Simulation summary

CaTi3N4 (space group C2/m) / r²SCAN / volume 10.4 A^3/atom
BaFeF4 (space group Cmc2_1) / r²SCAN+U / magnetic moment per atom 0.00 μB/atom
In2PAs (space group R-3m) / DFT-LDA / density of states within about 0.2 eV of the Fermi energy 0.532 states/eV per atom / Fermi-surface average of vF 7.380 10⁵ m/s
GdRe4Si2 (space group P4_2/mnm) / r²SCAN / volume 16.1 A^3/atom
HfNiGe (space group F-43m) / PET-OMat-S (machine-learned potential) (remark: doubtful) / average lattice thermal conductivity at room temperature 17.48 W/mK / Tr(κL)/3 at room temperature with zero isotopic mass variance 18.25 W/mK
WSe2, sheet, two layers, turned 180°, Se over a hollow / HSE06@PBE / calculated minimum direct band gap 2.259 eV
SmInO3 (space group P63cm) / r²SCAN / G 61 GPa / Young's modulus E 163 GPa
cubic zinc(II) sulfide, -1% (001) biaxial strain / GGA-PBEsol (remark: doubtful) / mean in-plane stress (negative in compression) -1.162 GPa
Mn2BeAl (space group Fm-3m) / r²SCAN / density ρ 4.88 g/cm³ / formation energy ΔEcp relative to the most competing phases 119 meV per atom / cohesive energy of the solid 3.60 eV atom⁻¹ / total density of states (TDOS) at EF 0.46 per eV per atom
LiZnI5 (space group P1) / DD-RSH-CAM with spin-orbit coupling / calculated bandgap difference (lowest direct − fundamental, DD-RSH-CAM) 0.13 eV
double perovskite Ba2ScNbO6 / HSE06+D3 / heat of formation -3.36 eV atom⁻¹
InSBr (space group P21/m) / r²SCAN / heat of formation -0.85 eV atom⁻¹
HfSc3B8 (space group P6/mmm) / GGA-PBEsol / S-wave velocity of the polycrystalline material 6.244 km/s / θD from elastic constants 951.3 K
CoAuAl2 (space group Fm-3m), at the lattice parameters of CoCuAl2 / GGA-PBEsol / mean nearest-neighbor separation 2.500 angstrom / average of the 8 shortest interatomic distances from the Au site 2.500 angstrom
Ga2AlN3 (space group P3m1), +2% (0001) biaxial strain / GGA-PBEsol / bulk modulus B 168 GPa
Li8GdCu (space group Pmma) / r²SCAN (remark: the magnetic order is undecided) / magnetic moment per atom 0.00 μB/atom
NaSn2 (space group P4/nmm) / r²SCAN / density ρ 4.63 g/cm³ / cohesive energy of the solid 2.65 eV atom⁻¹ / total density of states (TDOS) at EF 0.245 per eV per atom
CuSbF6 (space group R-3) / r²SCAN / volume 14.9 A^3/atom
InSnS2 (space group R-3m) / r²SCAN / density ρ 5.29 g/cm³ / formation energy ΔEcp relative to the most competing phases 172 meV per atom / cohesive energy of the solid 3.33 eV atom⁻¹ / total density of states (TDOS) at EF 0.46 per eV per atom
cadmium phosphorus triselenide (space group R-3) / r²SCAN+rVV10 / splitting between the top two valence bands at the VBM 0.59 eV / smallest splitting between the lowest and next conduction bands near the conduction band minimum 0.80 eV / closest approach in energy of the top valence band to the next lower band around the VBM 0.25 eV / hole effective mass averaged in the layer plane 0.62 m_0
barite-type barium selenate / r²SCANh / calculated band gap 5.99 eV
RbAuSe3 (space group C2/c) / r²SCAN / calculated band gap 1.49 eV
BaSn2Sb2 (space group P-3m1) / r²SCAN+rVV10 / volume 36.2 A^3/atom
potassium hexafluoroplumbate(IV) (space group P31c) / HSE / calculated direct gap Eg^dir 5.58 eV / calculated energy gap including spin-orbit interaction 5.56 eV
Rh3InPbS2 (space group R-3m) / r²SCAN / density ρ 8.96 g/cm³ / cohesive energy of the solid 4.50 eV atom⁻¹ / total density of states (TDOS) at EF 0.025 per eV per atom
ScIn2AlN4 (space group Cmmm) / GGA-PBEsol (remark: doubtful) / average electronic part of the relative permittivity 8.683 / long-wavelength refractive index n∞ averaged over polarisation directions 2.947
Th(AsO4)Cl (space group Cmcm) / HSE / calculated band gap 5.54 eV
Rh4Pt2Al7 (space group R-3m) / GGA-PBE / magnetic moment per atom 0.00 μB/atom
Ca2Pt2Zn (space group Cmmm) / r²SCAN / density ρ 7.94 g/cm³ / formation energy ΔEcp relative to the most competing phases 143 meV per atom / cohesive energy of the solid 4.21 eV atom⁻¹ / total density of states (TDOS) at EF 0.37 per eV per atom
PaHfMo2 (space group Fm-3m) / PBEsol, Reuss's bound at 300 K / Reuss lower bound on the bulk modulus at room temperature from GGA-PBEsol 162 GPa
selenium(IV) chloride (space group Fd-3m) / r²SCAN+rVV10 / density ρ 2.53 g/cm³ / cohesive energy of the solid 1.92 eV atom⁻¹; vs observed: SeCl4 (C2/c): density = 2.6 g/cm³ (298 K)
manganese dichloride (space group P2/m) / r²SCAN+U / volume 22.9 A^3/atom